Within r2SCAN, Sc3TiN4 in Cmmm is found to have an energy given off on taking up solid Cu of 0.00 eV per Cu atom and a mass that the first step takes up as Cu of 0.0 %.